Calculated properties

Compound	Symmetry	Functional	Result
ZnH2O2	P-3m1	r2SCAN+D3(BJ)	unit cell volume 39.41 Å³; number of formula units Z 1
LiCaPd	Pnma	r2SCAN	unit cell volume (12 atoms) 250.2 Å³
Cs2AgBiBr6	Fm-3m	optB88-vdW	unit cell volume (40 atoms) 1454 Å³
CuPdP	P6̄2m	PBEsol	unit cell volume 118.8 Å³; number of formula units Z 3
In₄Cu₇Pd	P3̄m1	AM05	unit cell volume (Z = 1) 176.8 Å³
Ni₆MgP₄	P6̄m2	r2SCAN	unit cell volume (Z = 1) 129.5 Å³
Al₂ZnO₄ spinel	Fd3̄m	r2SCAN+rVV10	unit cell volume (56 atoms) 524.2 Å³
ZnCu₃Mg₂	R3̄m	r2SCAN	unit cell volume (hexagonal axes, 18 atoms) 259.7 Å³; volume per atom 14.43 Å³
Pd₂Ta	Immm	vdW-DF3-opt1	unit cell volume 92.65 Å³; number of atoms in the cell 6; volume per atom 15.44 Å³
AlLiCs₂As₂	Pmma	optB86b-vdW	unit cell volume 378.4 Å³; number of formula units Z 2
InIrRuY₂	Imm2	r2SCAN	unit cell volume 215.3 Å³; number of formula units Z 2
Co₂FeP₆	Pnnm	r2SCAN	unit cell volume (18 atoms) 230.9 Å³; volume per atom 12.83 Å³